Q: What does r²SCAN give for Ti<sub>4</sub>Te<sub>5</sub>S (space group C2/m)?
A: The mean Bader atomic volume of titanium is 10.9 Å³, the mean Bader atomic volume of tellurium is 34.0 Å³ and the mean Bader atomic volume of sulfur is 21.6 Å³.

Q: What does r²SCAN give for lithium metatantalate (space group P4mm)?
A: The mean Bader atomic volume of lithium is 3.8 Å³, the mean Bader atomic volume of tantalum is 9.2 Å³ and the mean Bader atomic volume of oxygen is 16.1 Å³.

Task: estimate the r2SCAN+U result for CuNa<sub>2</sub>Si<sub>4</sub>O<sub>10</sub> (space group P-1).
Answer: mean Bader atomic volume of sodium 8.9 Å³, mean Bader atomic volume of copper 11.6 Å³, mean Bader atomic volume of silicon 2.8 Å³ and mean Bader atomic volume of oxygen 17.0 Å³

Task: estimate the r²SCAN result for MnZr<sub>3</sub>Hf<sub>3</sub>Te<sub>2</sub> (space group P-62m).
Answer: mean Bader atomic volume of hafnium 19.4 Å³, mean Bader atomic volume of zirconium 17.3 Å³, mean Bader atomic volume of manganese 20.9 Å³ and mean Bader atomic volume of tellurium 29.5 Å³

Task: estimate the r2SCAN+U result for MnKAs<sub>2</sub>O<sub>7</sub> (space group P-1).
Answer: mean Bader atomic volume of potassium 20.7 Å³, mean Bader atomic volume of manganese 7.9 Å³, mean Bader atomic volume of arsenic 7.9 Å³ and mean Bader atomic volume of oxygen 16.0 Å³

Q: What does r²SCAN give for Zn<sub>6</sub>Au<sub>5</sub>La<sub>3</sub> (space group Immm)?
A: The mean Bader atomic volume of lanthanum is 21.7 Å³, the mean Bader atomic volume of gold is 25.3 Å³ and the mean Bader atomic volume of zinc is 15.1 Å³.

Task: estimate the r²SCAN result for PtIr<sub>3</sub>Y<sub>2</sub>Ge<sub>4</sub> (space group P-4m2).
Answer: mean Bader atomic volume of yttrium 15.1 Å³, mean Bader atomic volume of iridium 22.8 Å³, mean Bader atomic volume of platinum 21.3 Å³ and mean Bader atomic volume of germanium 14.6 Å³

Q: What does r²SCAN give for IrNiY<sub>2</sub>Si<sub>4</sub> (space group Amm2)?
A: The mean Bader atomic volume of yttrium is 14.9 Å³, the mean Bader atomic volume of nickel is 15.4 Å³, the mean Bader atomic volume of iridium is 25.5 Å³ and the mean Bader atomic volume of silicon is 16.4 Å³.

Task: estimate the r2SCAN+rVV10 result for RuCs<sub>3</sub>Br<sub>7</sub> (space group P4/mbm).
Answer: mean Bader atomic volume of cesium 39.4 Å³, mean Bader atomic volume of ruthenium 13.9 Å³ and mean Bader atomic volume of bromine 38.2 Å³

Q: What does r2SCAN+rVV10 give for C<sub>14</sub>H<sub>12</sub>Br<sub>4</sub> (space group P-1)?
A: The mean Bader atomic volume of carbon is 9.9 Å³, the mean Bader atomic volume of hydrogen is 6.1 Å³ and the mean Bader atomic volume of bromine is 35.8 Å³.

Task: estimate the r²SCAN result for PdCo<sub>2</sub>Zr<sub>2</sub> (space group P4/mbm).
Answer: mean Bader atomic volume of zirconium 13.6 Å³, mean Bader atomic volume of cobalt 15.8 Å³ and mean Bader atomic volume of palladium 21.1 Å³

Q: What does r²SCAN give for Ir<sub>5</sub>MoNb<sub>4</sub> (space group P4/mmm)?
A: The mean Bader atomic volume of niobium is 12.7 Å³, the mean Bader atomic volume of molybdenum is 12.7 Å³ and the mean Bader atomic volume of iridium is 18.5 Å³.

Task: estimate the r²SCAN result for PdSr<sub>2</sub>O<sub>4</sub> (space group I4/mmm).
Answer: mean Bader atomic volume of strontium 16.5 Å³, mean Bader atomic volume of palladium 10.2 Å³ and mean Bader atomic volume of oxygen 13.5 Å³

Task: estimate the r²SCAN result for AgInH<sub>2</sub>P<sub>2</sub>O<sub>8</sub> (space group P2<sub>1</sub>/c).
Answer: mean Bader atomic volume of silver 20.9 Å³, mean Bader atomic volume of indium 11.4 Å³, mean Bader atomic volume of hydrogen 1.4 Å³, mean Bader atomic volume of phosphorus 2.8 Å³ and mean Bader atomic volume of oxygen 15.0 Å³

Q: What does r²SCAN give for KAm2F8 (space group C2/m)?
A: The mean Bader atomic volume of potassium is 19.7 Å³, the mean Bader atomic volume of americium is 15.6 Å³ and the mean Bader atomic volume of fluorine is 14.4 Å³.

Q: What does r²SCAN give for PuCu2 (space group Imma)?
A: The mean Bader atomic volume of plutonium is 21.1 Å³ and the mean Bader atomic volume of copper is 16.1 Å³.

Q: What does r2SCAN+rVV10 give for KTlAl2Cl8 (space group R-3)?
A: The mean Bader atomic volume of potassium is 22.3 Å³, the mean Bader atomic volume of thallium is 32.5 Å³, the mean Bader atomic volume of aluminum is 4.5 Å³ and the mean Bader atomic volume of chlorine is 34.1 Å³.

Q: What does r2SCAN+rVV10 give for Tl<sub>3</sub>RbBr<sub>8</sub> (space group C2/m)?
A: The mean Bader atomic volume of rubidium is 30.0 Å³, the mean Bader atomic volume of thallium is 27.1 Å³ and the mean Bader atomic volume of bromine is 39.9 Å³.

Q: What does r2SCAN+rVV10 give for C<sub>9</sub>H<sub>10</sub>N<sub>2</sub>O (space group P-1)?
A: The mean Bader atomic volume of carbon is 9.3 Å³, the mean Bader atomic volume of hydrogen is 5.9 Å³, the mean Bader atomic volume of oxygen is 17.1 Å³ and the mean Bader atomic volume of nitrogen is 12.7 Å³.

Task: estimate the r²SCAN result for TiLuO<sub>3</sub>Br (space group C2/m).
Answer: mean Bader atomic volume of lutetium 12.7 Å³, mean Bader atomic volume of titanium 7.0 Å³, mean Bader atomic volume of oxygen 13.6 Å³ and mean Bader atomic volume of bromine 30.7 Å³

Q: What does r2SCAN+rVV10 give for Sr6IrZn (space group C2/m)?
A: The mean Bader atomic volume of strontium is 37.0 Å³, the mean Bader atomic volume of iridium is 65.3 Å³ and the mean Bader atomic volume of zinc is 65.3 Å³.

Task: estimate the r²SCAN result for GaSr<sub>5</sub>Si<sub>2</sub> (space group I4/mcm).
Answer: mean Bader atomic volume of strontium 24.4 Å³, mean Bader atomic volume of gallium 64.6 Å³ and mean Bader atomic volume of silicon 41.1 Å³

Task: estimate the r²SCAN result for TiZr<sub>5</sub> (space group P-62m).
Answer: mean Bader atomic volume of zirconium 23.4 Å³ and mean Bader atomic volume of titanium 17.6 Å³

Task: estimate the r²SCAN result for Cu<sub>6</sub>Eu<sub>2</sub>P<sub>5</sub> (space group I4/mmm).
Answer: mean Bader atomic volume of europium 17.5 Å³, mean Bader atomic volume of copper 12.3 Å³ and mean Bader atomic volume of phosphorus 18.1 Å³

Q: What does r2SCAN+rVV10 give for SrCa3Br8 (space group R-3m)?
A: The mean Bader atomic volume of strontium is 19.2 Å³, the mean Bader atomic volume of calcium is 13.9 Å³ and the mean Bader atomic volume of bromine is 41.5 Å³.

Q: What does r²SCAN give for RbAgYF5 (space group C2/c)?
A: The mean Bader atomic volume of rubidium is 26.7 Å³, the mean Bader atomic volume of silver is 24.2 Å³, the mean Bader atomic volume of yttrium is 12.4 Å³ and the mean Bader atomic volume of fluorine is 17.4 Å³.

Task: estimate the r2SCAN+U+rVV10 result for CuAg<sub>5</sub>Br<sub>8</sub> (space group I-4).
Answer: mean Bader atomic volume of silver 19.3 Å³, mean Bader atomic volume of copper 14.2 Å³ and mean Bader atomic volume of bromine 30.9 Å³

Task: estimate the r2SCAN+rVV10 result for C16H16N6O8 (space group C2).
Answer: mean Bader atomic volume of carbon 9.2 Å³, mean Bader atomic volume of hydrogen 4.7 Å³, mean Bader atomic volume of oxygen 16.2 Å³ and mean Bader atomic volume of nitrogen 11.1 Å³

Q: What does r²SCAN give for BaLaCuS3 (space group Pnma)?
A: The mean Bader atomic volume of barium is 25.4 Å³, the mean Bader atomic volume of lanthanum is 21.1 Å³, the mean Bader atomic volume of copper is 13.6 Å³ and the mean Bader atomic volume of sulfur is 27.5 Å³.

Q: What does r²SCAN give for MgW2Ir3 (space group P4/mmm)?
A: The mean Bader atomic volume of magnesium is 5.0 Å³, the mean Bader atomic volume of tungsten is 12.9 Å³ and the mean Bader atomic volume of iridium is 19.6 Å³.

Task: estimate the r²SCAN result for SnNbHf<sub>2</sub> (space group P4/mmm).
Answer: mean Bader atomic volume of hafnium 17.2 Å³, mean Bader atomic volume of niobium 21.3 Å³ and mean Bader atomic volume of tin 25.9 Å³

Q: What does r2SCAN+rVV10 give for Re3Te4Br (space group P-1)?
A: The mean Bader atomic volume of rhenium is 15.7 Å³, the mean Bader atomic volume of tellurium is 32.6 Å³ and the mean Bader atomic volume of bromine is 34.3 Å³.